Computed values

r²SCAN+rVV10 gives C16H15NO5S (space group P-1) a [1−10]-direction electron mass of 15 m₀.
r2SCAN gives Li3Tb2YS6 (space group C2/m) an electron effective mass me* along the a direction of 0.45 m₀, an electron effective mass along [010] of 0.45 m₀ and an effective mass of electrons along the ab-plane normal of 0.55 m₀.